Computed values

| compound | symmetry | method | result |
|---|---|---|---|
| tetragonal CaAuGaAl₂ | I4mm, no. 107 | DFT (r2SCAN) | principal EFG component V_zz at the Ca site 1.62 ×10²¹ V/m²; calcium electric field gradient (EFG) asymmetry parameter 0.00; Ca quadrupolar coupling constant C_Q (absolute value) 1.60 MHz; highest nuclear quadrupole resonance frequency of calcium 0.343 MHz; principal EFG component V_zz at the Ga site -1.88 ×10²¹ V/m²; gallium electric field gradient (EFG) asymmetry parameter 0.00 |
| MgGe2Br6 | C2/m | r2SCAN+rVV10 | principal EFG component V_zz at the Mg site -0.42 ×10²¹ V/m²; magnesium electric field gradient (EFG) asymmetry parameter 0.61; Mg quadrupolar coupling constant C_Q (absolute value) 2.03 MHz; highest nuclear quadrupole resonance frequency of magnesium 0.574 MHz; principal EFG component V_zz at the Ge site 0.68 ×10²¹ V/m²; germanium electric field gradient (EFG) asymmetry parameter 0.38 |
| fergusonite YNbO₄ | - | DFT (r2SCAN) | principal EFG component V_zz at the Y site 2.82 ×10²¹ V/m²; yttrium electric field gradient (EFG) asymmetry parameter 0.41; principal EFG component V_zz at the Nb site -10.0 ×10²¹ V/m²; niobium electric field gradient (EFG) asymmetry parameter 0.48; Nb quadrupolar coupling constant C_Q (absolute value) 77.6 MHz; highest nuclear quadrupole resonance frequency of niobium 12.7 MHz |
| tetragonal LaCu₂GaSi | I4mm, no. 107 | DFT (r2SCAN) | principal EFG component V_zz at the Si site 2.71 ×10²¹ V/m²; silicon electric field gradient (EFG) asymmetry parameter 0.00 |
| tetragonal Mo₄MnSi₃ | I4/mcm, no. 140 | DFT (r2SCAN) | principal EFG component V_zz at the Mo site -4.56 ×10²¹ V/m²; molybdenum electric field gradient (EFG) asymmetry parameter 0.22; Mo quadrupolar coupling constant C_Q (absolute value) 2.43 MHz; highest nuclear quadrupole resonance frequency of molybdenum 0.721 MHz; principal EFG component V_zz at the Mn site -4.14 ×10²¹ V/m²; manganese electric field gradient (EFG) asymmetry parameter 0.05 |
| tetragonal Ru₂NbAl | P4/mmm, no. 123 | DFT (r2SCAN) | principal EFG component V_zz at the Ru site -4.19 ×10²¹ V/m²; ruthenium electric field gradient (EFG) asymmetry parameter 0.34; Ru quadrupolar coupling constant C_Q (absolute value) 46.6 MHz; highest nuclear quadrupole resonance frequency of ruthenium 13.7 MHz; principal EFG component V_zz at the Nb site -0.92 ×10²¹ V/m²; niobium electric field gradient (EFG) asymmetry parameter 0.00 |
| LaYScTe3 | P21/m | r2SCAN+rVV10 | principal EFG component V_zz at the La site 6.66 ×10²¹ V/m²; lanthanum electric field gradient (EFG) asymmetry parameter 0.22; La quadrupolar coupling constant C_Q (absolute value) 33.2 MHz; highest nuclear quadrupole resonance frequency of lanthanum 7.07 MHz; principal EFG component V_zz at the Y site 1.11 ×10²¹ V/m²; yttrium electric field gradient (EFG) asymmetry parameter 0.02 |
| NiAs-type IrSb | - | DFT (r2SCAN) | principal EFG component V_zz at the Sb site 5.23 ×10²¹ V/m²; antimony electric field gradient (EFG) asymmetry parameter 0.00; Sb quadrupolar coupling constant C_Q (absolute value) 68.7 MHz; highest nuclear quadrupole resonance frequency of antimony 20.6 MHz |
| orthorhombic SrMgCu₁₀ | Pmmm, no. 47 | DFT (r2SCAN) | principal EFG component V_zz at the Sr site 5.44 ×10²¹ V/m²; strontium electric field gradient (EFG) asymmetry parameter 0.10; Sr quadrupolar coupling constant C_Q (absolute value) 40.1 MHz; highest nuclear quadrupole resonance frequency of strontium 6.68 MHz; principal EFG component V_zz at the Mg site 1.73 ×10²¹ V/m²; magnesium electric field gradient (EFG) asymmetry parameter 0.12 |
| rhombohedral Zr₂AgC | R3̄m, no. 166 | DFT (r2SCAN) | principal EFG component V_zz at the Zr site 4.25 ×10²¹ V/m²; zirconium electric field gradient (EFG) asymmetry parameter 0.00; Zr quadrupolar coupling constant C_Q (absolute value) 18.1 MHz; highest nuclear quadrupole resonance frequency of zirconium 5.42 MHz; principal EFG component V_zz at the Ag site -5.74 ×10²¹ V/m²; silver electric field gradient (EFG) asymmetry parameter 0.00 |
| tetragonal ordered SrZr₀.₂₅Ti₀.₇₅O₃ | P4/mmm, no. 123 | DFT (r2SCAN) | principal EFG component V_zz at the Zr site 15.7 ×10²¹ V/m²; zirconium electric field gradient (EFG) asymmetry parameter 0.00; Zr quadrupolar coupling constant C_Q (absolute value) 67.0 MHz; highest nuclear quadrupole resonance frequency of zirconium 20.1 MHz |
| C28H18N4O8Zn2 | P-1 | r2SCAN+rVV10 | principal EFG component V_zz at the Zn site -4.04 ×10²¹ V/m²; zinc electric field gradient (EFG) asymmetry parameter 0.47; Zn quadrupolar coupling constant C_Q (absolute value) 11.9 MHz; highest nuclear quadrupole resonance frequency of zinc 3.43 MHz |
| monoclinic Sr₃Co₂Ga₃ | C2/m, no. 12 | DFT (r2SCAN) | principal EFG component V_zz at the Co site -0.99 ×10²¹ V/m²; cobalt electric field gradient (EFG) asymmetry parameter 0.31; Co quadrupolar coupling constant C_Q (absolute value) 10.1 MHz; highest nuclear quadrupole resonance frequency of cobalt 2.13 MHz |
| orthorhombic SrLa₂Te₄ | Cmcm, no. 63 | r2SCAN+rVV10 | principal EFG component V_zz at the Sr site 4.73 ×10²¹ V/m²; strontium electric field gradient (EFG) asymmetry parameter 0.48; Sr quadrupolar coupling constant C_Q (absolute value) 34.9 MHz; highest nuclear quadrupole resonance frequency of strontium 5.70 MHz; principal EFG component V_zz at the La site -3.96 ×10²¹ V/m²; lanthanum electric field gradient (EFG) asymmetry parameter 0.29 |
| triclinic C₁₄H₂₁NO₄ | P1̄, no. 2 | r2SCAN+rVV10 | principal EFG component V_zz at the N site 3.66 ×10²¹ V/m²; nitrogen electric field gradient (EFG) asymmetry parameter 0.35; N quadrupolar coupling constant C_Q (absolute value) 1.81 MHz; highest nuclear quadrupole resonance frequency of nitrogen 1.52 MHz |
| AgZnAl14 | Amm2 | DFT (r2SCAN) | principal EFG component V_zz at the Ag site -1.52 ×10²¹ V/m²; silver electric field gradient (EFG) asymmetry parameter 0.64; principal EFG component V_zz at the Zn site -1.22 ×10²¹ V/m²; zinc electric field gradient (EFG) asymmetry parameter 0.90; Zn quadrupolar coupling constant C_Q (absolute value) 3.60 MHz; highest nuclear quadrupole resonance frequency of zinc 0.969 MHz |